Calculated properties

r2SCAN+rVV10 run on BiNiBa₂N in P4/mmm, No. 123 finished: barium electric field gradient (Vzz) = 20.1 ×10²¹ V/m², Ba-site field-gradient asymmetry parameter = 0.08, magnitude of the Ba quadrupole coupling constant = 115 MHz, position of the highest-frequency peak in the barium NQR spectrum = 57.4 MHz, nickel electric field gradient (Vzz) = -0.39 ×10²¹ V/m², Ni-site field-gradient asymmetry parameter = 0.00
r2SCAN meta-GGA run on Sn₂IrRhSr in P4/nmm, No. 129 finished: free-carrier plasma energy without interband screening = 3.43 eV, minimum unscreened plasma energy over polarizations = 2.18 eV, lowest plasmon energy = 12.34 eV, plasmonic figure of merit −ε′/ε″ at 633 nm = 0.46, opaque-surface solar absorptance α_sol = 39 %, VLT (10 nm film) = 34 %
r2SCAN+U run on rutile MnF2 in P42/mnm, at 300 K finished: median mean free path of heat carriers = 11 nm, thermal-conductivity-weighted median phonon group velocity = 2.7 km/s, median lifetime of heat-carrying phonons = 3.8 ps
Boltzmann equation in PET-MAD, on a structure that the potential relaxed and DFT didn't run on PtPb₂O₆ in Pnnm, No. 58, temperature: 300 (remark: without scattering by electrons) finished: mean phonon thermal conductivity κph at 300 K from the Peierls-Boltzmann equation with a learned interatomic potential = 4.47 W/m-K, κph at 300 K along the most thermally conductive direction, from the BTE using a machine learning potential (MLP) = 5.42 W/m-K, lattice thermal conductivity along the least conductive direction at 300 K (BTE, machine-learned potential) = 2.87 W/m-K, max-to-min anisotropy ratio of the phonon thermal conductivity at 300 K from BTE calculations with a machine-learned force field = 1.89, orientation-averaged phonon thermal conductivity at 300 K excluding phonon-isotope scattering (BTE with MLIP force constants) = 4.47 W/m-K, aa component of the lattice thermal conductivity tensor at 300 K (phonon Boltzmann equation, ML interatomic potential) = 5.12 W/m-K
r2SCAN meta-GGA run on Sn₃InNi₄Y₂ in P-4m2, No. 115 finished: worst-axis ρ0λ = 17.2 ×10⁻¹⁶ Ω m²
r2SCAN meta-GGA run on MgCrIr4Ga2 in P4/mmm finished: modulus of rigidity (G) = 123 GPa, Young's modulus = 313 GPa, Poisson coefficient = 0.27, density ρ = 14.7 g/cm3, K = 230 GPa, universal anisotropic index = 0.24
HSE06 + SOC run on Sr₂Ba₂P₂O in I4/mmm, No. 139, p-type carriers finished: Seebeck coefficient (1e+18 cm⁻³ doping, 300 K) = 411 μV K⁻¹, Seebeck coefficient (1e+19 cm⁻³ doping, 300 K) = 226 μV K⁻¹, Seebeck coefficient (1e+20 cm⁻³ doping, 300 K) = 104 μV K⁻¹, Seebeck coefficient (1e+21 cm⁻³ doping, 300 K) = 43 μV K⁻¹
r2SCAN+rVV10 run on CrBiS₂ in P2₁/m, No. 11 finished: computed band gap in the presence of spin-orbit coupling = 0.00 eV
PBE0 run on sapphire (Al₂O₃), O self-interstitial (Oᵢ) finished: trap level Et − Ev (0/+) = 1.60 eV, trap level Et − Ev (2-/0) = 4.64 eV
r2SCAN meta-GGA run on Pt₅Co₃ in Pmm2, No. 25 finished: E_form = 0.0 eV per atom
r2SCAN meta-GGA run on In₅YCa₄ in P4/mmm, No. 123 finished: bulk modulus K = 42 GPa
DFT-LDA run on AgSnZnMnSe4 in C2, spins up-up-down finished: total magnetic moment per atom = 0.2 μB/atom